{"formula": "BaFeGe₂", "sg": "C2/m, monoclinic", "xc": "r2SCAN", "electrons per atom (filled shells, Ge 4p)": 3.3, "band centre from the Fermi level (filled shells, Ge 4p) [eV]": -2.31}
{"formula": "Sc₄AlSnN", "sg": "Cmcm, orthorhombic", "xc": "r2SCAN", "electrons per atom (filled shells, Sn 5p)": 3.4, "band centre from the Fermi level (filled shells, Sn 5p) [eV]": -2.24, "electrons per atom (filled shells, N 2p)": 4.2, "band centre from the Fermi level (filled shells, N 2p) [eV]": -4.45}
{"formula": "Pd₂InGa₅", "sg": "Immm, orthorhombic", "xc": "r2SCAN", "electrons per atom (filled shells, Ga 4s)": 1.1, "band centre from the Fermi level (filled shells, Ga 4s) [eV]": -6.35, "electrons per atom (filled shells, Ga 4p)": 2.0, "band centre from the Fermi level (filled shells, Ga 4p) [eV]": -4.15}
{"formula": "CsAgCdCl₄", "sg": "P2₁/m, monoclinic", "xc": "r2SCAN+rVV10", "electrons per atom (filled shells, Cl 3p)": 5.7, "band centre from the valence band top (filled shells, Cl 3p) [eV]": -2.33}
{"formula": "TlAg2SnCl8", "sg": "P-1", "xc": "r2SCAN+rVV10", "electrons per atom (filled shells, Tl 6s)": 1.6, "band centre from the Fermi level (filled shells, Tl 6s) [eV]": -4.35, "electrons per atom (filled shells, Tl 6p)": 1.0, "electrons per atom (filled shells, Ag 4d)": 9.8, "band centre from the Fermi level (filled shells, Ag 4d) [eV]": -2.50, "electrons per atom (filled shells, Sn 5s)": 1.1}
{"formula": "K₂HgSnSe₄", "sg": "I4̄2m, tetragonal", "xc": "r2SCAN+rVV10", "electrons per atom (filled shells, K 3p)": 6.0, "band centre from the valence band top (filled shells, K 3p) [eV]": -13.23, "electrons per atom (filled shells, Hg 5d)": 10, "band centre from the valence band top (filled shells, Hg 5d) [eV]": -5.97, "electrons per atom (filled shells, Sn 5s)": 1.3, "band centre from the valence band top (filled shells, Sn 5s) [eV]": -7.52}
{"formula": "LaPtGe₂", "sg": "Cmcm, orthorhombic", "xc": "r2SCAN", "electrons per atom (filled shells, Ge 4s)": 1.4, "band centre from the Fermi level (filled shells, Ge 4s) [eV]": -8.91, "electrons per atom (filled shells, Ge 4p)": 2.7, "band centre from the Fermi level (filled shells, Ge 4p) [eV]": -3.37}
{"formula": "C₂₂H₂₇CoO₆Ti", "sg": "P1, triclinic", "xc": "r2SCAN+rVV10", "electrons per atom (filled shells, C 2p)": 2.8, "band centre from the valence band top (filled shells, C 2p) [eV]": -5.09, "electrons per atom (filled shells, O 2p)": 4.5, "band centre from the valence band top (filled shells, O 2p) [eV]": -5.53}
{"formula": "UPtAl", "sg": "P-62m", "xc": "r2SCAN", "electrons per atom (filled shells, U 6d)": 2.8, "band centre from the Fermi level (filled shells, U 6d) [eV]": -3.09, "electrons per atom (filled shells, U 5f)": 2.9, "band centre from the Fermi level (filled shells, U 5f) [eV]": -0.78, "electrons per atom (filled shells, Pt 5d)": 8.7, "band centre from the Fermi level (filled shells, Pt 5d) [eV]": -4.31}
{"formula": "Cs6AuH3Br2", "sg": "C2/m", "xc": "r2SCAN+rVV10", "electrons per atom (filled shells, Br 4p)": 5.8, "band centre from the valence band top (filled shells, Br 4p) [eV]": -2.08}
{"formula": "RhCuIn₂", "sg": "P4/mmm, tetragonal", "xc": "r2SCAN", "electrons per atom (filled shells, In 5p)": 2.2, "band centre from the Fermi level (filled shells, In 5p) [eV]": -4.12}
{"formula": "Ca₈Rh₂Au₃", "sg": "Cmmm, orthorhombic", "xc": "r2SCAN", "electrons per atom (filled shells, Rh 4d)": 9.1, "band centre from the Fermi level (filled shells, Rh 4d) [eV]": -1.67, "electrons per atom (filled shells, Au 5d)": 9.9, "band centre from the Fermi level (filled shells, Au 5d) [eV]": -4.89}
{"formula": "ScTiCu4ZnGa", "sg": "P4/mmm", "xc": "r2SCAN", "electrons per atom (filled shells, Zn 3d)": 10, "band centre from the Fermi level (filled shells, Zn 3d) [eV]": -7.34, "electrons per atom (filled shells, Ga 4s)": 1.3, "band centre from the Fermi level (filled shells, Ga 4s) [eV]": -7.02, "electrons per atom (filled shells, Ga 4p)": 3.0, "band centre from the Fermi level (filled shells, Ga 4p) [eV]": -3.08}
{"formula": "Ti₂NbAs₂", "sg": "P4/mbm, tetragonal", "xc": "r2SCAN", "electrons per atom (filled shells, As 4p)": 3.7, "band centre from the Fermi level (filled shells, As 4p) [eV]": -4.54}
{"formula": "BaPdSn₄", "sg": "Cmcm, orthorhombic", "xc": "r2SCAN", "electrons per atom (filled shells, Sn 5p)": 2.7, "band centre from the Fermi level (filled shells, Sn 5p) [eV]": -2.92}
{"formula": "Y₃Rh₉Sn₃B₂", "sg": "P6̄2m, hexagonal", "xc": "r2SCAN", "electrons per atom (filled shells, Sn 5p)": 2.7, "band centre from the Fermi level (filled shells, Sn 5p) [eV]": -3.77, "electrons per atom (filled shells, B 2p)": 2.4, "band centre from the Fermi level (filled shells, B 2p) [eV]": -3.97}
{"formula": "YCuGa₅", "sg": "P4/mmm, tetragonal", "xc": "r2SCAN", "electrons per atom (filled shells, Y 4d)": 2.5, "band centre from the Fermi level (filled shells, Y 4d) [eV]": -3.09, "electrons per atom (filled shells, Cu 3d)": 9.6, "band centre from the Fermi level (filled shells, Cu 3d) [eV]": -4.15, "electrons per atom (filled shells, Ga 4s)": 1.1, "band centre from the Fermi level (filled shells, Ga 4s) [eV]": -6.43}
{"formula": "CaSn₄", "sg": "Cmcm, orthorhombic", "xc": "r2SCAN", "electrons per atom (filled shells, Sn 5s)": 1.6, "band centre from the Fermi level (filled shells, Sn 5s) [eV]": -6.93, "electrons per atom (filled shells, Sn 5p)": 2.7, "band centre from the Fermi level (filled shells, Sn 5p) [eV]": -2.98}
{"formula": "InSn₂Se₄", "sg": "I4̄2d, tetragonal", "xc": "r2SCAN+rVV10", "electrons per atom (filled shells, Se 4p)": 4.5, "band centre from the Fermi level (filled shells, Se 4p) [eV]": -3.07}
{"formula": "Mn₂Ga₂Sn", "sg": "C2/m, monoclinic", "xc": "r2SCAN", "electrons per atom (filled shells, Sn 5s)": 1.4, "band centre from the Fermi level (filled shells, Sn 5s) [eV]": -8.13, "electrons per atom (filled shells, Sn 5p)": 2.8, "band centre from the Fermi level (filled shells, Sn 5p) [eV]": -3.68}
{"formula": "BaSnSi₂O₆", "sg": "Cmcm, orthorhombic", "xc": "r2SCAN", "electrons per atom (filled shells, Ba 5p)": 5.9, "band centre from the valence band top (filled shells, Ba 5p) [eV]": -11.17, "electrons per atom (filled shells, Sn 5s)": 1.6, "band centre from the valence band top (filled shells, Sn 5s) [eV]": -3.54, "electrons per atom (filled shells, Sn 5p)": 1.2, "band centre from the valence band top (filled shells, Sn 5p) [eV]": -2.80}
{"formula": "LaNiSi", "sg": "P6̄m2, hexagonal", "xc": "r2SCAN", "electrons per atom (filled shells, Si 3p)": 3.1, "band centre from the Fermi level (filled shells, Si 3p) [eV]": -2.36}
{"formula": "C6H5ClN2O2", "sg": "P-1", "xc": "r2SCAN+rVV10", "electrons per atom (filled shells, N 2p)": 2.9, "band centre from the valence band top (filled shells, N 2p) [eV]": -6.57, "electrons per atom (filled shells, Cl 3p)": 5.0, "band centre from the valence band top (filled shells, Cl 3p) [eV]": -3.37}
{"formula": "ZnInGa₂", "sg": "P4/mmm, tetragonal", "xc": "r2SCAN", "electrons per atom (filled shells, Ga 4s)": 1.4, "band centre from the Fermi level (filled shells, Ga 4s) [eV]": -5.41, "electrons per atom (filled shells, Ga 4p)": 2.2, "band centre from the Fermi level (filled shells, Ga 4p) [eV]": -3.94}
{"formula": "Sc4Ni3Ir", "sg": "Pmmm", "xc": "r2SCAN", "electrons per atom (filled shells, Sc 3d)": 1.9, "band centre from the Fermi level (filled shells, Sc 3d) [eV]": -2.40, "electrons per atom (filled shells, Ni 3d)": 8.9, "band centre from the Fermi level (filled shells, Ni 3d) [eV]": -2.05, "electrons per atom (filled shells, Ir 5d)": 8.1, "band centre from the Fermi level (filled shells, Ir 5d) [eV]": -3.16}
{"formula": "Rb3SbS3", "sg": "P213", "xc": "r2SCAN+rVV10", "electrons per atom (filled shells, Rb 4p)": 6.0, "band centre from the valence band top (filled shells, Rb 4p) [eV]": -10.23, "electrons per atom (filled shells, Sb 5s)": 1.7, "band centre from the valence band top (filled shells, Sb 5s) [eV]": -8.25, "electrons per atom (filled shells, Sb 5p)": 2.7, "electrons per atom (filled shells, S 3p)": 5.0}
{"formula": "Fr₅CuO₂Te", "sg": "P4/mmm, tetragonal", "xc": "r2SCAN+rVV10", "electrons per atom (filled shells, Te 5p)": 5.3, "band centre from the valence band top (filled shells, Te 5p) [eV]": -1.71}
{"formula": "Cs2Cu2Sb2Se5", "sg": "P-1", "xc": "r2SCAN+rVV10", "electrons per atom (filled shells, Cs 5p)": 6.0, "band centre from the valence band top (filled shells, Cs 5p) [eV]": -8.91, "electrons per atom (filled shells, Cu 3d)": 9.8, "band centre from the valence band top (filled shells, Cu 3d) [eV]": -2.05, "electrons per atom (filled shells, Sb 5s)": 1.8, "band centre from the valence band top (filled shells, Sb 5s) [eV]": -9.37}
{"formula": "RbSF5", "sg": "Pnma", "xc": "r2SCAN", "electrons per atom (filled shells, Rb 4p)": 6.0, "band centre from the valence band top (filled shells, Rb 4p) [eV]": -8.09, "electrons per atom (filled shells, S 3p)": 1.8, "band centre from the valence band top (filled shells, S 3p) [eV]": -6.24, "electrons per atom (filled shells, F 2p)": 5.4, "band centre from the valence band top (filled shells, F 2p) [eV]": -3.68}
{"formula": "Y₄PtGe₈", "sg": "Pmm2, orthorhombic", "xc": "r2SCAN", "electrons per atom (filled shells, Ge 4p)": 2.8, "band centre from the Fermi level (filled shells, Ge 4p) [eV]": -2.87}
{"formula": "Ba2AgIn3Al4", "sg": "P-4m2", "xc": "r2SCAN", "electrons per atom (filled shells, In 5p)": 2.5, "band centre from the Fermi level (filled shells, In 5p) [eV]": -2.73, "electrons per atom (filled shells, Al 3p)": 2.3, "band centre from the Fermi level (filled shells, Al 3p) [eV]": -2.70}
{"formula": "CaV₂O₄", "sg": "R3m, rhombohedral", "xc": "r2SCAN+U", "electrons per atom (filled shells, V 3d)": 3.1, "band centre from the valence band top (filled shells, V 3d) [eV]": -2.45, "electrons per atom (filled shells, O 2p)": 5.1, "band centre from the valence band top (filled shells, O 2p) [eV]": -4.22}